Calculated properties

| Formula | Space group | Functional | Result |
|---|---|---|---|
| hexagonal Mg₃PtIn₃ | No. 194 | r²SCAN | ħω_p (intraband, unscreened) 5.75 eV; smallest principal Drude plasma energy ħω_p 5.29 eV; lowest plasmon energy 11.97 eV; −ε′/ε″ (633 nm) 0.61; solar absorptance at zero transmittance 25 %; T_vis of a 10 nm film 15 % |
| tetragonal BaRuInP | No. 129 | r2SCAN+rVV10 | ħω_p (intraband, unscreened) 4.88 eV; smallest principal Drude plasma energy ħω_p 1.21 eV; lowest plasmon energy 10.88 eV; −ε′/ε″ (633 nm) 0.50; solar absorptance at zero transmittance 42 %; T_vis of a 10 nm film 46 % |
| orthorhombic Y₂Pd₅Pt | No. 55 | r²SCAN | ħω_p (intraband, unscreened) 4.48 eV; smallest principal Drude plasma energy ħω_p 4.25 eV; lowest plasmon energy 0.97 eV; energy width of the transparent range above the plasmon 0.00 eV; solar absorptance at zero transmittance 50 %; T_vis of a 10 nm film 18 % |
| orthorhombic YbNiIn₂ | No. 63 | r²SCAN | ħω_p (intraband, unscreened) 3.89 eV; smallest principal Drude plasma energy ħω_p 3.62 eV; lowest plasmon energy 12.44 eV; solar absorptance at zero transmittance 41 %; T_vis of a 10 nm film 24 %; spectral extent of optical hyperbolicity 0.00 eV |
| orthorhombic Sr₂Rh₅Ge₄ | No. 69 | r²SCAN | ħω_p (intraband, unscreened) 3.78 eV; smallest principal Drude plasma energy ħω_p 2.35 eV; lowest plasmon energy 12.82 eV; −ε′/ε″ (633 nm) 0.04; solar absorptance at zero transmittance 45 %; T_vis of a 10 nm film 36 % |
| Ba2Zn3Al5 | P-4m2 | r²SCAN | ħω_p (intraband, unscreened) 4.44 eV; smallest principal Drude plasma energy ħω_p 3.65 eV; lowest plasmon energy 11.47 eV; −ε′/ε″ (633 nm) 0.13; solar absorptance at zero transmittance 39 %; T_vis of a 10 nm film 20 % |
| Pd2SnSi | P21/m | r²SCAN | ħω_p (intraband, unscreened) 5.45 eV; smallest principal Drude plasma energy ħω_p 5.00 eV; lowest plasmon energy 16.67 eV; −ε′/ε″ (633 nm) 0.16; solar absorptance at zero transmittance 39 %; T_vis of a 10 nm film 24 % |
| orthorhombic Ca₂Zn₂In | No. 65 | r²SCAN | ħω_p (intraband, unscreened) 5.48 eV; smallest principal Drude plasma energy ħω_p 3.30 eV; lowest plasmon energy 11.58 eV; −ε′/ε″ (633 nm) 1.1; solar absorptance at zero transmittance 30 %; T_vis of a 10 nm film 45 % |
| triclinic Ag₂PTeSe₄ | No. 1 | r2SCAN+rVV10 | ħω_p (intraband, unscreened) 1.94 eV; smallest principal Drude plasma energy ħω_p 0.39 eV; lowest plasmon energy 16.76 eV; interband absorption edge 0.51 eV; solar absorptance at zero transmittance 62 %; T_vis of a 10 nm film 39 % |
| monoclinic Ni₂RhSi₂ | No. 12 | r²SCAN | ħω_p (intraband, unscreened) 3.11 eV; smallest principal Drude plasma energy ħω_p 2.06 eV; lowest plasmon energy 21.57 eV; solar absorptance at zero transmittance 48 %; T_vis of a 10 nm film 26 %; spectral extent of optical hyperbolicity 0.00 eV |
| monoclinic PdSnAs₂ | No. 12 | r²SCAN | ħω_p (intraband, unscreened) 5.51 eV; smallest principal Drude plasma energy ħω_p 3.81 eV; lowest plasmon energy 16.50 eV; solar absorptance at zero transmittance 38 %; T_vis of a 10 nm film 18 %; spectral extent of optical hyperbolicity 0.00 eV |
| Mg6GaSn | P4/mmm | r²SCAN | ħω_p (intraband, unscreened) 7.11 eV; smallest principal Drude plasma energy ħω_p 7.00 eV; lowest plasmon energy 12.33 eV; −ε′/ε″ (633 nm) 0.74; solar absorptance at zero transmittance 24 %; T_vis of a 10 nm film 14 % |
| orthorhombic ThGe₂ | No. 63 | r²SCAN | ħω_p (intraband, unscreened) 3.41 eV; smallest principal Drude plasma energy ħω_p 2.00 eV; lowest plasmon energy 15.36 eV; solar absorptance at zero transmittance 43 %; T_vis of a 10 nm film 25 %; spectral extent of optical hyperbolicity 0.00 eV |
| orthorhombic MgGa | No. 63 | r²SCAN | ħω_p (intraband, unscreened) 6.67 eV; smallest principal Drude plasma energy ħω_p 4.90 eV; lowest plasmon energy 13.12 eV; solar absorptance at zero transmittance 37 %; T_vis of a 10 nm film 11 %; spectral extent of optical hyperbolicity 0.20 eV |
| tetragonal Sr₂CuGa₃Al₄ | No. 115 | r²SCAN | ħω_p (intraband, unscreened) 4.23 eV; smallest principal Drude plasma energy ħω_p 2.24 eV; lowest plasmon energy 13.07 eV; solar absorptance at zero transmittance 42 %; T_vis of a 10 nm film 18 %; spectral extent of optical hyperbolicity 0.00 eV |
| Ca2Au7Zn | P-4m2 | r²SCAN | ħω_p (intraband, unscreened) 4.89 eV; smallest principal Drude plasma energy ħω_p 4.64 eV; lowest plasmon energy 9.99 eV; −ε′/ε″ (633 nm) 0.77; solar absorptance at zero transmittance 34 %; T_vis of a 10 nm film 42 % |
| orthorhombic MgIr₆Ga₅ | No. 65 | r²SCAN | ħω_p (intraband, unscreened) 4.80 eV; smallest principal Drude plasma energy ħω_p 4.68 eV; lowest plasmon energy 19.85 eV; solar absorptance at zero transmittance 48 %; T_vis of a 10 nm film 28 %; spectral extent of optical hyperbolicity 0.00 eV |
| tetragonal Ni₇InSb₂ | No. 139 | r²SCAN | ħω_p (intraband, unscreened) 4.20 eV; smallest principal Drude plasma energy ħω_p 3.87 eV; lowest plasmon energy 16.37 eV; −ε′/ε″ (633 nm) 0.68; solar absorptance at zero transmittance 35 %; T_vis of a 10 nm film 32 % |
| Ti2VPtC | P4/mmm | r²SCAN | ħω_p (intraband, unscreened) 3.47 eV; smallest principal Drude plasma energy ħω_p 2.80 eV; lowest plasmon energy 11.06 eV; solar absorptance at zero transmittance 47 %; T_vis of a 10 nm film 21 %; spectral extent of optical hyperbolicity 0.00 eV |
| orthorhombic Th₂Co₂Au | No. 65 | r²SCAN | ħω_p (intraband, unscreened) 4.17 eV; smallest principal Drude plasma energy ħω_p 3.12 eV; lowest plasmon energy 13.70 eV; −ε′/ε″ (633 nm) 0.10; solar absorptance at zero transmittance 39 %; T_vis of a 10 nm film 18 % |
| hexagonal CaYPd₄Al₂ | No. 187 | r²SCAN | ħω_p (intraband, unscreened) 5.41 eV; smallest principal Drude plasma energy ħω_p 4.29 eV; lowest plasmon energy 11.87 eV; −ε′/ε″ (633 nm) 0.85; solar absorptance at zero transmittance 33 %; T_vis of a 10 nm film 51 % |
| Ba2Ag3Al5 | Ibam | r²SCAN | ħω_p (intraband, unscreened) 3.27 eV; smallest principal Drude plasma energy ħω_p 2.82 eV; lowest plasmon energy 11.15 eV; −ε′/ε″ (633 nm) 0.53; solar absorptance at zero transmittance 37 %; T_vis of a 10 nm film 35 % |
| orthorhombic Mg₂ZnGa₅ | No. 55 | r²SCAN | ħω_p (intraband, unscreened) 8.75 eV; smallest principal Drude plasma energy ħω_p 8.26 eV; lowest plasmon energy 13.60 eV; −ε′/ε″ (633 nm) 2.4; solar absorptance at zero transmittance 12 %; T_vis of a 10 nm film 12 % |
| trigonal Sc₃P₂S | No. 164 | r²SCAN | ħω_p (intraband, unscreened) 4.08 eV; smallest principal Drude plasma energy ħω_p 3.33 eV; lowest plasmon energy 1.25 eV; energy width of the transparent range above the plasmon 0.00 eV; solar absorptance at zero transmittance 59 %; T_vis of a 10 nm film 48 % |